Computed values

## ordered Sn0.5Si0.5O2 in F-43m
PBEsol results
unit cell volume: 537.8 Å³
number of atoms in the cell: 24

## hexagonal delafossite copper scandium oxide
MACE-MPA-0 (machine-learned potential) results
unit cell volume: 104.5 Å³
number of formula units Z: 2
volume per atom: 13.06 Å³